{"formula": "CaTl2I4", "sg": "C2/m", "xc": "EV93", "directional harmonic mean hole mass ⟨1/mh*⟩⁻¹ [m_0]": 1.833}
{"formula": "Na6S2Se", "sg": "I4/mmm", "xc": "LDA", "remark": "doubtful", "directional harmonic mean hole mass ⟨1/mh*⟩⁻¹ [m_0]": 1.676}
{"formula": "C12H14N4O6Hg", "sg": "P-1", "case": "on the lattice of C12H14N4O6Zn", "xc": "r2SCAN", "remark": "doubtful", "directional harmonic mean hole mass ⟨1/mh*⟩⁻¹ [m_0]": 3.620}
{"formula": "CdHgZn2Te4", "sg": "Pm", "case": "-2.4% biaxial strain in the (001) plane", "xc": "GLLB-SC", "directional harmonic mean hole mass ⟨1/mh*⟩⁻¹ [m_0]": 0.174}
{"formula": "ZnSbS3", "sg": "C2/m", "xc": "r2SCAN+rVV10+SOC", "directional harmonic mean hole mass ⟨1/mh*⟩⁻¹ [m_0]": 0.668}
{"formula": "Mg3CdHg2Se2Te4", "sg": "P1", "xc": "LDA", "remark": "doubtful", "directional harmonic mean hole mass ⟨1/mh*⟩⁻¹ [m_0]": 0.208}
{"formula": "C5H9Br4Hg2NO2", "sg": "P1", "case": "on the lattice of C5H9Cl4Hg2NO2", "xc": "rVV10", "directional harmonic mean hole mass ⟨1/mh*⟩⁻¹ [m_0]": 1.205}
{"formula": "MgCdZnS3", "sg": "Cm", "xc": "mTASK", "directional harmonic mean hole mass ⟨1/mh*⟩⁻¹ [m_0]": 0.624}
{"formula": "InGa3AlP5", "sg": "Imm2", "xc": "PBEsol", "directional harmonic mean hole mass ⟨1/mh*⟩⁻¹ [m_0]": 0.232, "G_VRH [GPa]": 45.92, "VRH Young's modulus [GPa]": 115.9, "ν_VRH": 0.262, "empirically estimated Vickers hardness [GPa]": 6.933}
{"formula": "RbKPtTe2", "sg": "Imm2", "xc": "HSE06", "directional harmonic mean hole mass ⟨1/mh*⟩⁻¹ [m_0]": 0.527, "G_VRH [GPa]": 10.12, "VRH Young's modulus [GPa]": 26.59, "ν_VRH": 0.314, "polycrystalline P-wave velocity [km/s]": 2.591, "transverse wave speed cT in a polycrystalline solid [km/s]": 1.350}
{"formula": "InGaAl2BP5", "sg": "Cm", "xc": "r2SCAN", "directional harmonic mean hole mass ⟨1/mh*⟩⁻¹ [m_0]": 0.413}
{"formula": "Pb5SSe4", "sg": "C2/m", "xc": "MS0", "remark": "doubtful", "directional harmonic mean hole mass ⟨1/mh*⟩⁻¹ [m_0]": 0.122}
{"formula": "MgLa2SiO6", "sg": "R-3", "xc": "LDA", "directional harmonic mean hole mass ⟨1/mh*⟩⁻¹ [m_0]": 1.759}
{"formula": "Tl2PbBr2I2", "sg": "C2/m", "xc": "LDA", "remark": "doubtful", "directional harmonic mean hole mass ⟨1/mh*⟩⁻¹ [m_0]": 1.071}
{"formula": "Hg3Ga3Te2SeI3", "sg": "P31m", "xc": "GLLB-SC", "directional harmonic mean hole mass ⟨1/mh*⟩⁻¹ [m_0]": 0.354}
{"formula": "PbSiTeO6", "sg": "P312", "xc": "PBEsol", "directional harmonic mean hole mass ⟨1/mh*⟩⁻¹ [m_0]": 0.653, "G_VRH [GPa]": 57.10, "VRH Young's modulus [GPa]": 147.9, "elastic stiffness coefficient c11 [GPa]": 269.5, "elastic stiffness coefficient c12 [GPa]": 115.6}
{"formula": "cubic perovskite YAlO3", "sg": "Pm-3m", "xc": "LDA", "directional harmonic mean hole mass ⟨1/mh*⟩⁻¹ [m_0]": 0.725}
{"formula": "CsRbLiSb", "sg": "P21/m", "xc": "HSE06", "remark": "doubtful", "directional harmonic mean hole mass ⟨1/mh*⟩⁻¹ [m_0]": 1.982}
{"formula": "Al2SiO5", "sg": "Cmcm", "xc": "PBEsol", "directional harmonic mean hole mass ⟨1/mh*⟩⁻¹ [m_0]": 2.231}
{"formula": "Sr2ZnI6", "sg": "C2/m", "xc": "r2SCAN+rVV10", "directional harmonic mean hole mass ⟨1/mh*⟩⁻¹ [m_0]": 1.309}
{"formula": "GaSeBr", "sg": "P21/m", "xc": "LDA", "directional harmonic mean hole mass ⟨1/mh*⟩⁻¹ [m_0]": 0.618}
{"formula": "PbH3Br", "sg": "Cmc21", "case": "at 2.5 GPa", "xc": "r2SCAN+D3(BJ)", "remark": "doubtful", "directional harmonic mean hole mass ⟨1/mh*⟩⁻¹ [m_0]": 0.849}
{"formula": "In4Ga2AlP7", "sg": "R3m", "case": "-0.5% uniaxial strain along [1-100]", "xc": "r2SCAN", "directional harmonic mean hole mass ⟨1/mh*⟩⁻¹ [m_0]": 0.241, "elastic strain energy [meV atom⁻¹]": 0.213, "stress along the uniaxial loading direction (positive for tension) [GPa]": -0.544}
{"formula": "MgZnCd2Te4", "sg": "Amm2", "xc": "r2SCAN", "directional harmonic mean hole mass ⟨1/mh*⟩⁻¹ [m_0]": 0.276, "largest normal-mode wavenumber at the simulation cell's Brillouin-zone center [cm⁻¹]": 256.7, "ΔH_mix relative to MgZn3Te4 (Amm2) and MgCd3Te4 (Amm2) [meV atom⁻¹]": 6.190}
{"formula": "MgCdZn2O4", "sg": "Pmm2", "xc": "r2SCAN+rVV10", "remark": "doubtful", "directional harmonic mean hole mass ⟨1/mh*⟩⁻¹ [m_0]": 0.731}
{"formula": "SnPb4Se4Te", "sg": "R3m", "xc": "r2SCAN+rVV10", "remark": "doubtful", "directional harmonic mean hole mass ⟨1/mh*⟩⁻¹ [m_0]": 0.106}
{"formula": "potassium metagallate", "sg": "I-42d", "xc": "r2SCAN+D3(BJ)", "directional harmonic mean hole mass ⟨1/mh*⟩⁻¹ [m_0]": 3.573}
{"formula": "YInO3", "sg": "P63/mmc", "xc": "PBEsol", "remark": "doubtful", "directional harmonic mean hole mass ⟨1/mh*⟩⁻¹ [m_0]": 1.133}
{"formula": "LiGe2P3", "sg": "Cc", "xc": "TASK", "directional harmonic mean hole mass ⟨1/mh*⟩⁻¹ [m_0]": 0.323}
{"formula": "face-centered cubic argon", "case": "at 4 GPa", "xc": "LDA", "remark": "doubtful", "directional harmonic mean hole mass ⟨1/mh*⟩⁻¹ [m_0]": 1.307}
{"formula": "Zn4Cd6SeSTe8", "sg": "P1", "case": "+1% biaxial strain in the (001) plane, other dimensions held", "xc": "PBEsol", "directional harmonic mean hole mass ⟨1/mh*⟩⁻¹ [m_0]": 0.154, "elastic strain energy [meV atom⁻¹]": 1.604, "mean in-plane stress (negative in compression) [GPa]": 1.020}
{"formula": "cadmium dibromide", "sg": "R-3m", "case": "two-dimensional (2D) nanosheet, 3 layers", "xc": "rVV10", "remark": "doubtful", "directional harmonic mean hole mass ⟨1/mh*⟩⁻¹ [m_0]": 0.970}